{"formula": "sphalerite SeZn", "case": "H in an interstitial position paired with a Li substitutional on Zn", "xc": "r²SCAN", "metastable double acceptor level (-1/-2) above Ev [eV]": 1.19}
{"formula": "hemimorphite (Zn4Si2O7(OH)2·H2O)", "case": "p-type transport", "xc": "r2SCAN + SOC", "peak τ-scaled power factor σS²/τ at room temperature [×10¹⁰ W/(m K² s)]": 12, "peak τ-scaled power factor σS²/τ at 600 K [×10¹⁰ W/(m K² s)]": 16, "peak τ-scaled power factor σS²/τ at 900 K [×10¹⁰ W/(m K² s)]": 16}